DFT results

compound & symmetry & theory & result \\
\hline
SrCa$_{7}$Mn$_{6}$Cr$_{2}$O$_{23}$ & P1 & r²SCAN+U & μ_0M_s 0.16 T \\
K2Au3 & Immm & r2SCAN & real part of the relative permittivity at 633 nm -0.25; imaginary relative permittivity (2nk) at 633 nm 14 \\